First-principles data

Formula & Space group & System & Functional & Result \\
\hline
Rb3Tl3MgCl8 & R-3m & - & r²SCAN+rVV10 & energy above the convex hull 57 meV atom⁻¹; cohesive energy of the solid 3.27 eV/atom; calculated density 3.82 g cm⁻³; formation energy with SOC -1.775 eV/atom \\
Zr$_{5}$MnSb$_{2}$ & I4/mcm, no. 140 & - & r²SCAN & calculated density 7.27 g cm⁻³; E$_{hull}$ (compound itself excluded from the hull) 4 meV atom⁻¹; cohesive energy of the solid 5.19 eV/atom; electronic DOS g(E$_{F}$) 0.62 per eV per atom \\
Nb$_{2}$Ge & I4/mcm, no. 140 & - & r²SCAN & CIELAB lightness L* 79; a* 2; b* value 2; chroma (C*$_{ab}$) 3 \\
KFe$_{2}$PdCl$_{8}$ & C2/m, no. 12 & - & HSE06 & max. abs. magnetic moment per Fe atom (within atomic spheres) 3.89 μ_B; max. abs. magnetic moment per Pd atom (within atomic spheres) 0.60 μ_B; max. abs. magnetic moment per Cl atom (within atomic spheres) 0.15 μ_B \\
K$_{2}$PbBe$_{2}$F$_{8}$ & R-3m, no. 166 & negative charge carriers (e⁻) & r²SCAN with spin–orbit coupling & 300 K Seebeck coefficient when doped to 1e+18 carriers per cubic centimeter -719 μV/K; 300 K Seebeck coefficient when doped to 1e+19 carriers per cubic centimeter -521 μV/K; 300 K Seebeck coefficient when doped to 1e+20 carriers per cubic centimeter -324 μV/K; 300 K Seebeck coefficient when doped to 1e+21 carriers per cubic centimeter -137 μV/K \\
InScPt$_{2}$Ga$_{2}$ & P-3m1, no. 164 & - & MS-PBEl & near-Fermi-level density of states (DOS, window half-width ≈ 0.2 eV) 0.419 states/eV per atom \\
C4H5DyN2O7S & P2_1/c & - & r²SCAN+rVV10 & V$_{zz}$(S) 2.03 ×10²¹ V/m²; quadrupole asymmetry parameter for sulfur 0.97; absolute value of eQV_zz/h at the sulfur nucleus 3.40 MHz; highest NQR transition frequency for S 1.95 MHz \\
LiSeH & Ama2, no. 40 & - & r²SCAN shifted to the HSE06 gap & n$_{a}$(589 nm) 1.85; n$_{b}$(589 nm) 1.89; n (E ∥ c, λ = 589 nm) 1.89 \\
BaPtBr4 & I-4m2 & - & r²SCAN+rVV10 shifted to the HSE06 gap & threshold energy for direct absorption of 1 per micrometer 3.48 eV; calculated energy difference ΔE (absorption onset minus band gap) 0.68 eV; threshold energy for direct absorption of 10 per micrometer 4.77 eV; absorption coefficient at 589 nm from direct transitions 0.00 per μm; η$_{max}$ of an ideal 0.5 μm thick solar cell (direct transitions only) 1.7 % \\
NdAuSb$_{2}$ & P4/nmm, no. 129 & - & r²SCAN+rVV10 & spectral reflectance R(λ) at 450 nm 56 %; spectral reflectance R(λ) at 550 nm 55 %; spectral reflectance R(λ) at 633 nm 53 %; spectral reflectance R(λ) at 650 nm 52 % \\
Y$_{2}$BiAs & R-3m, no. 166 & - & r²SCAN+rVV10 & D(E$_{F}$) with spin-orbit interaction 0.16 per eV per atom \\
Na$_{2}$Ga$_{2}$OSe$_{3}$ & C2, no. 5 & - & HISS & mean atomic volume 22.2 Å³ per atom \\